crystal	space group	functional	remark	result
Cl3 Cs2 F1 H2	Fmm2, No. 42	optB88-vdW	-	volume of the unit cell (Z = 4) 826.4 Å³
Ba3 Mg4 O7	Immm, No. 71	r²SCAN	-	cell volume V 466.4 Å³; number of atoms in the cell 28
ordered Hg0.25Mg0.75S0.5Te0.5	P3m1, No. 156	GGA-PBEsol	-	unit cell volume (8 atoms) 223.8 Å³
RbBr2	I4/mmm	r2SCAN+rVV10	-	unit cell volume (12 atoms) 457.1 Å³; volume per atom 38.09 Å³
hexagonal CsCdBr3	-	r²SCAN	-	unit cell volume 352.1 Å³; number of formula units Z 2; volume per atom 35.21 Å³
Al1 Ca1 Cd1	P-62m, No. 189	MACE-MPA-0 (machine-learned potential)	-	unit-cell volume 217.9 Å³; number of formula units Z 3; volume per atom 24.21 Å³
InI	F-43m	r²SCAN	-	unit cell volume (Z = 4) 481.6 Å³
Ag3 Ba2 Cu3 Si3 Sr1 Te12	P1, No. 1	r²SCAN	-	unit cell volume (24 atoms) 756.5 Å³
Al1 Nb1 O6 Pb2	Pmm2, No. 25	GGA-PBE	-	volume of the unit cell 126.9 Å³; number of formula units Z 1; volume per atom 12.69 Å³
Bi1 Br1 Cl1 O4 Sb1 Sr2	Pm, No. 6	TPSS	-	unit cell volume (10 atoms) 226.1 Å³
C1 Li2 O3	C2/m, No. 12	PET-MAD-S 1.6 (machine-learned potential)	-	unit cell volume 213.2 Å³; number of atoms in the cell 24; volume per atom 8.884 Å³
As1 Sc2 Se1	R-3m, No. 166	MACE-MPA-0 (machine-learned potential)	-	cell volume (hexagonal axes, Z = 3) 247.8 Å³; volume per atom 20.65 Å³
Sc6CoRu3Ni2	I4mm	r²SCAN	doubtful: a missing or small moment may come from starting with too little spin, or none	conventional cell volume 380.6 Å³; number of formula units Z 2; volume per atom 15.86 Å³
H8 Mn3 O12 P2	P21/c, No. 14	PBEsol+U	not the ground state	unit cell volume (Z = 2) 450.1 Å³
B1 P1	P63/mmc, No. 194	PBEsol+D3(BJ)	-	unit cell volume (4 atoms) 39.43 Å³
Ag1 Rh1 Se2	R3m, No. 160	r2SCAN+rVV10	-	unit-cell volume (hexagonal axes) 245.8 Å³; number of atoms in the cell 12
P1 S3 Sc4	Pm-3m, No. 221	DFT-LDA	-	volume of the unit cell 135.0 Å³; number of atoms in the cell 8; volume per atom 16.88 Å³
Sr2Ag3Ga4Al	P-4m2	r²SCAN	-	unit-cell volume 215.7 Å³; number of atoms in the cell 10
As2 Ce1 Ra1	R-3m, No. 166	r2SCAN+rVV10	-	volume of the unit cell (hexagonal axes, Z = 3) 384.4 Å³; volume per atom 32.03 Å³
As2 Na5 Rb1	Immm, No. 71	HSE	-	cell volume V 512.5 Å³; number of formula units Z 2
B1 K1 Li2 N2	I4/mmm, No. 139	PET-OMAD-S+D3(BJ) (machine-learned potential)	-	unit cell volume (12 atoms) 131.8 Å³
Sr2Ca2Mg2AsP3	Cm	r²SCAN	-	conventional cell volume 505.2 Å³; number of atoms in the cell 20; volume per atom 25.26 Å³
L12 ZrRh3	Pm-3m	PW91	-	volume of the conventional unit cell (4 atoms) 62.05 Å³; volume per atom 15.51 Å³
Al1 In3 S8	Cm, No. 8	r2SCAN+D3(BJ)	-	unit cell volume 522.0 Å³; number of formula units Z 2